Simulation summary

Q: What does r2SCAN+rVV10 give for La₂Ni₂Se₅ [P2₁/c]?
A: The net magnetic moment is 0.00 μB/atom.

Q: What does r²SCAN give for Sr₅Pb₃F [I4/mcm]?
A: The net magnetic moment is 0.10 μB/atom.

Q: What does GGA-PBEsol give for MnPd₂ [Pnma]?
A: The net magnetic moment is 0.00 μB/atom.

Q: What does r2SCAN+U give for NaMo₂O₆ [P4/n] (remark: the magnetic order is undecided)?
A: The net magnetic moment is 0.00 μB/atom.

Task: estimate the r2SCAN+U result for RbCuFe(PO4)2 [P21/c].
Answer: net magnetic moment 0.00 μB/atom

Task: estimate the r2SCAN+rVV10 result for Rh₂InAs [P2₁].
Answer: net magnetic moment 0.00 μB/atom

Q: What does r²SCAN give for FeRh₂Ir [I4̄m2]?
A: The net magnetic moment is 0.00 μB/atom.

Q: What does revTPSS give for siderite (FeCO3) [R-3c] (remark: in its own antiferromagnetic order)?
A: The net magnetic moment is 0.00 μB/atom.

Q: What does LDA give for spinel Ni₃S₄?
A: The net magnetic moment is 0.00 μB/atom.

Task: estimate the GGA-PBEsol result for Co₂PdFe₂ [C2/m].
Answer: net magnetic moment 1.82 μB/atom

Q: What does r²SCAN give for PbSn₂O₆ [P321]?
A: The net magnetic moment is 0.00 μB/atom.

Q: What does r²SCAN give for Sr₂ZrNbO₆ [P2₁/c] (remark: the magnetic order is undecided)?
A: The net magnetic moment is 0.00 μB/atom.